Experiment gives the interface of AlSb with InAs a valence band offset of 0.18 eV (AlSb's edge is the higher, (001) face). According to r²SCAN+rVV10, the InAs(100)/AlSb(100) heterojunction, lattice match 2 has a valence offset (film less substrate) of -0.20 eV.